{"compound": "Ga2Ge2O7", "space_group": "P21/c, no. 14", "system": "electrons", "method": "HSE06 + spin-orbit coupling", "maximum S²σ/τ at 300 K [×10¹⁰ W/(m K² s)]": 2.3, "maximum S²σ/τ at 600 K [×10¹⁰ W/(m K² s)]": 6.5, "maximum S²σ/τ at 900 K [×10¹⁰ W/(m K² s)]": 12}
{"compound": "Ca3Ni8In4", "space_group": "P63mc, no. 186", "method": "r²SCAN", "ωp [eV]": 2.29, "Fermi-surface rms average of vF [×10⁵ m/s]": 2.29, "ρλ [×10⁻¹⁶ Ω m²]": 24.1, "ħω_p,min [eV]": 1.77, "largest principal plasma frequency [eV]": 3.07, "product of resistivity and electron mean free path along the most favourable axis [×10⁻¹⁶ Ω m²]": 14.5}
{"compound": "Sm2InGe2", "space_group": "P4/mbm, no. 127", "method": "r²SCAN", "interband imaginary permittivity ε″ at 3 eV": 19, "interband imaginary permittivity ε″ at 5 eV": 8.0}
{"compound": "Heusler Ru2MnSi", "space_group": "Fm-3m, no. 225", "system": "(100)-oriented surface, MnSi termination above 2 Ru", "method": "r²SCAN", "workfunction [eV]": 3.09}
{"compound": "MgGa2Se2S2", "space_group": "R-3m, no. 166", "system": "electrons", "method": "r2SCAN + spin-orbit coupling", "thermopower S with 1e+18 carriers/cm³ at 900 K [μV/K]": -449, "thermopower S with 1e+19 carriers/cm³ at 900 K [μV/K]": -261, "thermopower S with 1e+20 carriers/cm³ at 900 K [μV/K]": -144}
{"compound": "MgIrCuIn", "space_group": "F-43m, no. 216", "method": "r²SCAN", "ΔHf [eV/atom]": -0.22}
{"compound": "SrMgCu2", "space_group": "R-3m, no. 166", "method": "HSE", "c13 [GPa]": 16.43, "c33 [GPa]": 50.89, "c44 [GPa]": 13.53, "Poisson's ratio from the Hill-averaged bulk and shear moduli": 0.303, "speed of sound (longitudinal, polycrystalline) [km s⁻¹]": 3.758, "polycrystalline shear wave velocity [km s⁻¹]": 1.999}
{"compound": "BaRh2Zn", "space_group": "R3m, no. 160", "method": "r²SCAN", "per-atom electron population of the occupied Ba(5p) states": 6.0, "DOS-weighted average of E − EF over occupied Ba 5p states [eV]": -13.70, "per-atom electron population of the occupied Rh(4d) states": 8.6, "DOS-weighted average of E − EF over occupied Rh 4d states [eV]": -2.20, "per-atom electron population of the occupied Zn(3d) states": 10, "DOS-weighted average of E − EF over occupied Zn 3d states [eV]": -7.25}
{"compound": "C3H7NO5", "space_group": "P21/c, no. 14", "method": "r2SCAN+rVV10", "electron band mass [m_0]": 3.90}
{"compound": "Sc2RuAl", "space_group": "P4/mmm", "method": "r²SCAN", "R at λ = 450 nm [%]": 50, "R at λ = 550 nm [%]": 50, "R at λ = 633 nm [%]": 51, "R at λ = 650 nm [%]": 51}
{"compound": "Pd12Cu6Au", "space_group": "R-3, no. 148", "method": "r²SCAN", "shortest Pd–Pd distance [angstrom]": 2.64, "minimum palladium–copper bond distance d_min [angstrom]": 2.65, "minimum palladium–gold bond distance d_min [angstrom]": 2.77}
{"compound": "β-Ga2O3", "space_group": "C2/m, no. 12", "system": "substitutional carbon impurity at the oxygen site neighboring a substitutional sulfur impurity at the oxygen site", "method": "HSE", "remark": "C_O–S_O(+6) may not be converged; the host may rearrange around C_O–S_O(+6); shallow levels aren't counted", "maximum stable defect charge q [e]": 6}
{"compound": "BaSn2O3", "space_group": "C2/m", "method": "r2SCAN+rVV10", "average volume of barium atoms by Bader partitioning [Å^3]": 24.9, "average volume of tin atoms by Bader partitioning [Å^3]": 23.8, "average volume of oxygen atoms by Bader partitioning [Å^3]": 15.0}
{"compound": "Ba2SrCaSb2O", "space_group": "Immm, no. 71", "method": "r2SCAN and r2SCAN+rVV10", "electronic part of the relative permittivity (εel)": 7.83, "vibrational part of the static dielectric constant": 13.7, "index of refraction": 2.80, "birefringence": 0.274, "sub-bandgap reflectance": 0.224, "electronic polarizability [Å³ per formula unit]": 36.4}
{"compound": "Sc2Te3", "space_group": "P-31c, no. 163", "method": "r2SCAN+rVV10", "per-atom electron population of the occupied Sc(3d) states": 1.7, "scandium 3d band centre (filled states only, valence band top at zero) [eV]": -2.52, "per-atom electron population of the occupied Te(5s) states": 1.8, "tellurium 5s band centre (filled states only, valence band top at zero) [eV]": -10.99, "per-atom electron population of the occupied Te(5p) states": 4.6, "tellurium 5p band centre (filled states only, valence band top at zero) [eV]": -2.58}
{"compound": "V12Ga3Si", "space_group": "Pmmm", "method": "r²SCAN", "Vzz(Si) [×10²¹ V/m²]": -0.80, "ηQ(Si)": 0.73}
{"compound": "SrCaMgAsP", "space_group": "Cmc21, no. 36", "method": "r2SCAN+rVV10", "volume per atom [A^3/atom]": 25.6}
{"compound": "K2Li14Zr3O14", "space_group": "Immm, no. 71", "method": "r²SCAN", "band gap Eg neglecting spin-orbit coupling (r2SCAN) [eV]": 5.20}
{"compound": "tetrarooseveltite (BiAsO4)", "method": "r²SCAN", "Bader partial charge averaged over Bi sites [e]": 2.15, "Bader partial charge averaged over As sites [e]": 2.84, "Bader partial charge averaged over O sites [e]": -1.25}
{"compound": "HfVTe4", "space_group": "C2/m, no. 12", "method": "r2SCAN+rVV10", "DOS(EF) (with SOC) [per eV per atom]": 0.41}
{"compound": "BaCeAlS4", "space_group": "P21/m, no. 11", "method": "HSE", "calculated band gap [eV]": 2.61}
{"compound": "Ba2Co(SeO3)2Cl2", "space_group": "Pnnm, no. 58", "system": "at 300 K", "method": "r2SCAN+U", "κL [W/m·K]": 1.3, "lattice thermal conductivity without isotope scattering [W/m·K]": 1.3, "polycrystalline lattice thermal conductivity (100 nm grain size) [W/m·K]": 1.2, "lattice thermal diffusivity [mm²/s]": 0.70, "volumetric heat capacity at constant volume [MJ/(m³ K)]": 1.92, "heat-capacity-weighted relative anharmonic linewidth (% of phonon frequency)": 3.6}
{"compound": "Mg2Pt3O8", "space_group": "C2/m", "system": "interstitial O", "method": "r2SCAN with HSE06 band edges", "remark": "further charges may be stable", "number of unpaired electrons in the 0 charge state": 0.00, "number of unpaired electrons in the -1 charge state": 1}
{"compound": "delafossite PdCoO2", "space_group": "R-3m, no. 166", "method": "HSE", "lowest zone-centre optic mode frequency (negative when imaginary) [cm⁻¹]": 172.0}
{"compound": "Na4NiTeO6", "space_group": "P-1, no. 2", "method": "r2SCAN+U", "hydrostatic pressure coefficient of the energy gap [meV/GPa]": 38.6, "calculated slope of Eg versus the natural logarithm of volume [eV]": -3.26, "calculated V(∂Eg^dir/∂V) [eV]": -3.45, "logarithmic derivative of the magnetic moment with respect to volume": -0.01, "bulk modulus (K) [GPa]": 84.5}
{"compound": "ordered AlP0.5As0.5", "space_group": "P3m1, no. 156", "system": "on the lattice of Ga2PAs", "method": "HISS", "calculated band gap [eV]": 2.61}
{"compound": "Ta6C2NCl6", "space_group": "C2/m", "method": "r2SCAN+rVV10", "mass per unit volume [g cm⁻³]": 9.54, "signed distance to the hull of all other phases (positive above) [meV/atom]": 217, "cohesive energy [eV/atom]": 6.30, "electronic density of states at the Fermi level N(EF) [per eV per atom]": 0.24}
{"compound": "SrLaCu", "space_group": "Pmma", "method": "r²SCAN", "shortest Cu–Cu distance [angstrom]": 2.69, "minimum lanthanum–copper bond distance d_min [angstrom]": 3.01, "minimum strontium–copper bond distance d_min [angstrom]": 3.62}
{"compound": "C13H13BrO3", "space_group": "Cc", "method": "HSE", "calculated band gap [eV]": 4.98}
{"compound": "Na4Ce3SnS8", "space_group": "R-3m, no. 166", "method": "r²SCAN", "ΔHf [eV/atom]": -1.78}
{"compound": "Ba2Zn2ClF7", "space_group": "P21/m, no. 11", "method": "r²SCAN", "highest infrared-active longitudinal optical mode frequency [cm⁻¹]": 503}
{"compound": "MnRu3", "space_group": "P63/mmc", "method": "PBEsol+DMFT at 600 K with a fixed double counting", "percentage of magnetic-ion-derived states at the poorer edge of the DMFT gap Eg, reported as 0 if Eg is zero or set by a wide band [%]": 0.00}